First-principles data

crystal & symmetry & system & theory & remark & result \\
\hline
KCa$_2$AcSe$_4$ & P2/m & - & r²SCAN with spin–orbit coupling & - & r2SCAN+SOC band gap 1.74 eV \\
LaCu$_4$ & I4/mmm & - & DFT (r2SCAN) & - & NN Cu–Cu separation 2.41 Å; distance between the nearest lanthanum and copper atoms 3.18 Å \\
C$_{12}$H$_{23}$NO$_6$ & P1 & - & r²SCAN+rVV10 & - & formation energy relative to the convex hull 129 meV per atom; cohesive energy per atom 4.43 eV/atom; crystal density 1.31 g/cm³ \\
Al$_3$PAs$_2$ & Imm2 & under an applied pressure of 2 GPa & hybrid DFT (HSE06) & - & calculated lowest direct bandgap 2.251 eV \\
Zn4SeS3 & R3m & Li on Zn's site & a hydrogen-like model (on r²SCAN's band mass) & a hydrogen-like estimate & acceptor level above the VBM 0.13 eV; energy separation between the deepest defect level and the nearest band edge 0.13 eV \\
MgZr$_2$Zn$_6$ & P6/mmm & - & DFT (r2SCAN) & - & resistivity–mean free path product along the worst axis 27.0 ×10⁻¹⁶ Ω m² \\
FeAl$_2$ & Cmcm & - & DFT (r2SCAN) & - & free-carrier plasma frequency 4.46 eV; r.m.s. Fermi speed 6.68 ×10⁵ m/s; interconnect figure of merit ρλ 18.2 ×10⁻¹⁶ Ω m²; lowest Drude plasma frequency 3.65 eV; maximum Drude plasma frequency 4.93 eV; best-axis ρλ 13.8 ×10⁻¹⁶ Ω m² \\
Ta$_{12}$NbO$_{33}$ & C2 & - & DFT (r2SCAN) & has imaginary modes; may be too low, without LO-TO splitting & highest phonon frequency ω$_{max}$ 1037 cm⁻¹ \\